Calculated properties

Within HSE06, a (001)-oriented slab of SrCuSn2 (thickness ~9 Å, Al replacing the outermost Sn atoms) is found to have a work function of 3.65 eV.
ZrIrPdZn in I-4m2 was studied in r²SCAN, where its electric field gradient Vzz at Zr equals -1.54 ×10²¹ V/m², its Zr-site field-gradient asymmetry parameter equals 0.00, its Zr NQCC (absolute value) equals 6.54 MHz, its max. NQR freq. (Zr) equals 1.96 MHz, its electric field gradient Vzz at Pd equals 4.22 ×10²¹ V/m² and its Pd-site field-gradient asymmetry parameter equals 0.00.